Task: estimate the r2SCAN+U result for Ni<sub>2</sub>HfSnO<sub>6</sub> [No. 146] (600 K).
Answer: force from third-order IFCs as % of that from second-order IFCs at classical thermal displacements 22, percent of heat-carrying phonon scattering due to four-phonon processes 6 and off-diagonal contribution to lattice thermal conductivity in percent 7

Task: estimate the HSE06 with spin–orbit coupling result for electrons in LuAlO3 [Imma].
Answer: Seebeck coefficient at 900 K and a carrier concentration of 1e+18 cm⁻³ -586 μV/K, Seebeck coefficient at 900 K and a carrier concentration of 1e+19 cm⁻³ -388 μV/K, Seebeck coefficient at 900 K and a carrier concentration of 1e+20 cm⁻³ -200 μV/K and Seebeck coefficient at 900 K and a carrier concentration of 1e+21 cm⁻³ -65 μV/K